CaZrN2 (P4/nmm, tetragonal) by r2SCAN meta-GGA -> lowest optical phonon at the zone centre (negative if imaginary) -50.82 cm⁻¹, mean electronic relative permittivity 6.267, long-wavelength refractive index (mean over directions) 2.503
Ta2CrIr (P4/mmm, tetragonal) by r2SCAN meta-GGA -> lowest optical phonon at the zone centre (negative if imaginary) 109.9 cm⁻¹
K2Na2GeO4 (C2/m, monoclinic) by r2SCAN meta-GGA -> lowest optical phonon at the zone centre (negative if imaginary) -181.1 cm⁻¹, mean electronic relative permittivity 3.406, long-wavelength refractive index (mean over directions) 1.845
SiO2 (P1) by GGA-PBEsol -> lowest optical phonon at the zone centre (negative if imaginary) 48.39 cm⁻¹